{"compound": "Cs3ThU3Se8", "space_group": "R-3m", "method": "r²SCAN+rVV10", "total magnetic moment per atom [μ_B/atom]": 0.00}
{"compound": "Bi3Ga5O12", "space_group": "Ia-3d", "system": "Bi antisite on the Ga site, at (0, 0, 0), Wyckoff 16a", "method": "r²SCAN with HSE06 band edges", "remark": "further charges may be stable", "0–0 transition energy for electron capture starting from charge state +2 [eV]": 2.82, "E_rel (e⁻ capture at q = +2) [eV]": 1.20, "avg. phonon energy (e⁻ capture at q = +2) [meV]": 75, "lower bound on the electron–phonon coupling strength (Huang–Rhys S) for electron capture at defect charge +2": 15.9, "classical electron capture barrier for charge state +2 [eV]": 0.55, "vertical emission energy for radiative electron capture by the +2 state [eV]": 1.62}
{"compound": "RhB2", "space_group": "Pmmn", "method": "hybrid DFT (HSE06)", "computed band gap Eg [eV]": 0.00}
{"compound": "MgPbSn2Te4", "space_group": "P2/m", "method": "DFT-PBEsol", "softest optical mode frequency at q = 0 (negative if unstable) [cm-1]": 32.76}
{"compound": "GeO2", "space_group": "I41/amd", "method": "a fit to the RPA's screening (on r²SCAN's bands)", "range-separation parameter μ [Å⁻¹]": 1.47}
{"compound": "Mo2Ir3Zn", "space_group": "P4/mmm", "method": "DFT (r2SCAN)", "single-crystal elastic constant C11 [GPa]": 557, "single-crystal elastic constant C12 [GPa]": 111, "single-crystal elastic constant C13 [GPa]": 211, "single-crystal elastic constant C33 [GPa]": 389, "single-crystal elastic constant C44 [GPa]": 180, "single-crystal elastic constant C66 [GPa]": 112}
{"compound": "CaLaYAg", "space_group": "P4mm", "method": "DFT (r2SCAN)", "Ag 4d electron count per atom (filled states)": 9.8, "occupied Ag 4d band center relative to the Fermi level [eV]": -5.12}
{"compound": "Hf4ZnC3", "space_group": "P63/mmc", "method": "DFT (r2SCAN)", "zinc electric field gradient (Vzz) [×10²¹ V/m²]": -12.9, "zinc electric field gradient (EFG) asymmetry parameter": 0.00, "abs(CQ) for Zn [MHz]": 37.9, "highest-frequency Zn NQR line [MHz]": 11.4}
{"compound": "C12H8CdN2O5", "space_group": "P-1", "method": "r²SCAN+rVV10", "bulk modulus B [GPa]": 33}
{"compound": "C7H3F2N", "space_group": "P21/m", "method": "PBEsol+D3(BJ)", "ΔEf [eV atom⁻¹]": -0.20}
{"compound": "MgPt3Ag2", "space_group": "P-3m1", "method": "hybrid DFT (HSE06)", "atomic volume [Å³/atom]": 16.0}
{"compound": "Rb4TeI7", "space_group": "C2/m", "method": "r²SCAN+rVV10", "mean Rb Bader volume [Å3]": 30.8, "mean Te Bader volume [Å3]": 40.2, "mean I Bader volume [Å3]": 54.2}